Simulation summary

lanthanum gallium tantalum oxide La6Ga11TaO28 in C2
functional: r2SCAN with spin-orbit coupling, ΔSCF scaled to measurement
A-band (¹S_0 → ³P_1) absorption energy EA of trivalent bismuth: 4.06 eV